DFT results

Q: What does r²SCAN give for tetragonal Ag1 Co1 Zr2 [P4/mmm]?
A: The states at the Fermi level per eV per atom of its element (Zr 4d) is 1.10, the states at the Fermi level per eV per atom of its element (Co 3d) is 0.26 and the states at the Fermi level per eV per atom of its element (Ag 4d) is 0.071.

Task: estimate the r²SCAN result for Sc2TiSnC [P4/mmm].
Answer: electrons per atom (filled shells, Sc 3d) 1.9, band centre from the Fermi level (filled shells, Sc 3d) -2.54 eV, electrons per atom (filled shells, Ti 3d) 2.8, band centre from the Fermi level (filled shells, Ti 3d) -1.99 eV, electrons per atom (filled shells, Sn 5s) 1.4 and band centre from the Fermi level (filled shells, Sn 5s) -8.26 eV

Q: What does HSE give for N on O's site in LiTlHPO3 [C2] (site 4c at 0.15 0.56 0.59)?
A: The transition level above valence band (+1/0) is 1.43 eV, the transition level below conduction band (+1/0) is 3.71 eV, the transition level above valence band (0/-1) is 1.91 eV and the transition level below conduction band (0/-1) is 3.23 eV.

Task: estimate the HSE result for Ga4AlP4As [I-4m2] (remark: without LO-TO splitting).
Answer: top optical phonon 460 cm⁻¹